Simulation summary

1. orthorhombic RbGaO$_2$ (rubidium gallium oxide) (Cmce): PET-MAD, harmonic (on a structure that the potential relaxed and DFT didn't) ω$_{upper}$/ω$_{lower}$ of the lowest phonon gap (MLIP, 1 if none) 1.24, zero-point energy from a machine-learned potential 53.7 meV per atom, S$_{vib}$ (298 K, MLIP) 112.4 J/(mol K), constant-volume heat capacity C$_V$ at 298 K (MLIP, harmonic approximation) 81.6 J/(mol K)
2. tetragonal PtAu intermetallic (P4/mmm): PET-OMAD-S (machine-learned potential) orientation-averaged linear thermal expansion coefficient α$_L$(300 K) 11.25 ppm/K, Grüneisen constant γ at 300 K 2.894, Cp (300 K) 50.04 J/(mol K), third-law entropy at 298.15 K 85.52 J/(mol K)